Simulation summary

vdW-DF-cx gives Se1 Si1 (No. 63) a calculated density of 3.68 g/cm³ and a density of states at the Fermi level of 0.048 per eV per atom.